DFT results

| Formula | Symmetry | System | Theory | Remark | Result |
|---|---|---|---|---|---|
| Co3Fe on amorphous HfO2 | - | - | DFT (r2SCAN) | a learned potential made the glass | electrode work function (WF) after interface cleavage 4.304 eV; work of adhesion W_ad for rigid separation 2.044 J/m² |
| Ca5VO6 | C2/m | - | r²SCAN+U | - | energy separation to the next valence band of the same spin 0.00 eV |
| Ba2PbUO6 | Fm-3m | - | DFT (r2SCAN) | has imaginary modes | largest imaginary phonon frequency -175 cm^-1; maximum phonon frequency 727 cm^-1 |
| Sc2FeSi | F-43m | - | hybrid DFT (HSE06) | - | computed smallest valence-to-conduction band separation at the same k-point 0.57 eV |
| Rb2WCl6 | C2/m | - | r²SCAN+U+rVV10 and HSE06 | - | frequency of the most intense IR-active phonon 309 cm^-1; I_IR of the strongest band 228 km/mol; total infrared absorption intensity 969 km/mol; wavenumber of the highest-lying longitudinal polar phonon 335 cm^-1 |
| YCu3 | Pmmn | spin polarization neglected | DFT (r2SCAN) | - | bulk modulus B 92 GPa |
| LaAg5F8 | I-4m2 | - | DFT (r2SCAN) | - | cell volume per atom 15.3 Å³ per atom |
| BaZnGaSi2 | I-4m2 | - | DFT (PBEsol) | - | lowest zone-center optical phonon frequency (negative if imaginary) 106.6 cm^-1; phonon-limited basal-plane resistivity at 300 K 12.37 μΩ·cm; phonon-limited resistivity along the c axis at 300 K 51.90 μΩ·cm; electron-phonon coupling strength λ 0.280; 300 K electron mean free path 13.86 nm |
| CaAgCu2F8 | I-4 | - | r²SCAN+U | - | cell volume per atom 12.8 Å³ per atom |
| Ti4SiN2 | Cmcm | - | DFT (r2SCAN) | - | shear modulus μ 118 GPa; E 297 GPa; Poisson's ratio ν 0.26; D_calc 4.86 g/cm³; bulk modulus (K) 205 GPa; A_U 0.36 |
| Li4CoPdO6 | C2 | - | r²SCAN+U | - | cell volume per atom 8.5 Å³ per atom |
| vanadyl trifluoride | Cm | - | hybrid DFT (HSE06) | - | computed bandgap energy 4.95 eV |